compound & space group & theory & result \\
\hline
Na3PuSb2Te6 & C2/m & r2SCAN+rVV10 & effective mass of holes in the b direction 0.29 m_0; hole effective mass at 3 degrees from the direction perpendicular to the bc plane 0.70 m_0; m* of holes at 3° from the c-axis 2.8 m_0 \\
SrMnZrN₃ & P2₁/m, no. 11 & DFT-r2SCAN & magnetic transition temperature (MFA) 1220 K; paramagnetic Curie–Weiss temperature -1550 K \\
GdMo₁₆O₄₄ & P1, no. 1 & DFT-HSE06 & calculated energy gap 0.62 eV \\
vertical MoTe₂/arsenene heterostructure of monolayers & - & r2SCAN+rVV10 with HSE06 band edges & CBO (MoTe₂ relative to arsenene) -0.171 eV \\